Calculations on AsHf2SbTi2 in I4mm, tetragonal with HSE06 yield a calculated band gap of 0.00 eV. With r²SCAN, we obtain for Sc6SbAs2Te3 in C2/m a Sc 3d PDOS at E_F (states/eV/Sc atom) of 0.71, a Sb 5s PDOS at E_F (states/eV/Sb atom) of 0.005, a Sb 5p PDOS at E_F (states/eV/Sb atom) of 0.073, an As 4s PDOS at E_F (states/eV/As atom) of 0.003, an As 4p PDOS at E_F (states/eV/As atom) of 0.034 and a Te 5s PDOS at E_F (states/eV/Te atom) of 0.003. With r²SCAN, we obtain for B2Co2La2N3Y in I4/mmm, tetragonal an unscreened Drude plasma energy of 2.68 eV, an unscreened plasma energy (minimum over polarisation directions) of 2.13 eV, a lowest volume plasmon energy E_p of 12.93 eV, a fraction of incident sunlight absorbed by an opaque specimen of 60 %, a T_vis of a 10 nm film of 34 % and a spectral width of the indefinite-permittivity range of 0.00 eV. Calculations on Er3Na4PrS8 in R-3m, rhombohedral with r²SCAN yield a formation energy of -2.12 eV/atom. With r²SCAN, we obtain for MgO4Ti2 in Fd-3m, cubic a magnetic moment of 0.27 Bohr magnetons per atom. Calculations on PtTiZr in P4/nmm, tetragonal with GGA-PBEsol (remark: without LO-TO splitting) yield a highest optical phonon frequency at Γ of 299 cm^-1. With r²SCAN, we obtain for Co2GePdSi2 in P4/mmm, tetragonal (P = 6 GPa) a ΔV/V_0 of -3.082 %. Calculations on Ag3Ga2La in C2/m, monoclinic with r²SCAN yield an imaginary part of the interband dielectric function at 0.5 eV of 97, an imaginary part of the interband dielectric function at 0.75 eV of 53, an imaginary part of the interband dielectric function at 1 eV of 36, an imaginary part of the interband dielectric function at 1.25 eV of 27, an imaginary part of the interband dielectric function at 1.5 eV of 20 and an imaginary part of the interband dielectric function at 2 eV of 14.